DFT results

B2 TlSm(110) slab, TlSm termination above TlSm by r2SCAN => work function 3.48 eV
Tl3TeBr7 in Cm by r2SCAN+rVV10 => electrons per atom (filled shells, Br 4p) 5.3, band centre from the valence band top (filled shells, Br 4p) -1.72 eV
SnRuMnCr in F-43m by r2SCAN => absorption of a small sphere in water (400 to 700 nm) 11 μm²/μm³, absorption of a small sphere in water (700 to 1350 nm) 5.4 μm²/μm³
Li2O in Fm-3m by r2SCAN+rVV10 => formation energy -2.00 eV per atom [experimental value: formation enthalpy -599 kJ/mol, or -2.07 eV/atom (298 K)]
2H-AlP, -0.75% biaxial strain in the (0001) plane by LDA => mean electron effective mass 0.31 electron masses
PtCaSi3 in I4mm, neutral vacancy on the Ca sublattice (VCa), Ca-rich by r2SCAN => formation energy 3.38 eV
FeTaB4 in P6/mmm by r2SCAN => field gradient Vzz (Ta) 11.8 ×10²¹ V/m², field gradient's asymmetry (Ta) 0.02, quadrupole coupling size (Ta) 906 MHz, highest NQR line (Ta) 194 MHz, field gradient Vzz (Fe) -5.05 ×10²¹ V/m², field gradient's asymmetry (Fe) 0.70
CdCu2SiTe2S2 in Fmm2, vacancy on the Si sublattice (VSi) by r2SCAN with HSE06 band edges (remark: further charges may be stable) => zero phonon line (electron capture at charge +1) 0.80 eV, relaxation energy (electron capture at charge +1) 0.49 eV, mean phonon energy (electron capture at charge +1) 13 meV, classical barrier to nonradiative capture (electron capture at charge +1) 0.05 eV
Na2CdGe2S6 in Cc by r2SCAN => electron mass (along b) 0.49 m_e, electron mass (along a) 0.62 m_e, electron mass (normal to the ab plane) 1.4 m_e
C15H10N2OS in P-1 by r2SCAN+rVV10 shifted to the HSE06 gap => refractive index at long wavelengths 1.91, electronic permittivity 3.64, refractive index at 589 nm 2.00, birefringence at long wavelengths 0.454, birefringence at 589 nm 0.575, Abbe number 10
SnCdCu2Te3Se(010) slab in Cm by r2SCAN+rVV10 => surface energy 0.61 J/m²
Pt4ScCa3 in P4/mmm by r2SCAN => unscreened plasma energy of free electrons 5.01 eV, least unscreened plasma energy over polarisations 4.50 eV, lowest plasmon 10.77 eV, plasmonic quality −ε1/ε2 at 633 nm 1.2, sunlight absorbed by an opaque piece 32 %, daylight through a 10 nm film 39 %
Ga2ZnZr in P4/mmm by PBEsol => elastic Debye temperature 402.2 K
Co0.76Zr0.19Cr0.05 metallic glass by r2SCAN (remark: a learned potential made the glass) => density 8.202 g/cm³, formation energy 0.008 eV/atom
AlYLa2O in P4/mmm by r2SCAN => quadrupole coupling size (O) 0.247 MHz, highest NQR line (O) 0.074 MHz
ZrCe3Rb3Se8 in R-3m by r2SCAN+rVV10 => distance to the next valence band of its spin 0.00 eV, distance to the valence top of the other spin 1.46 eV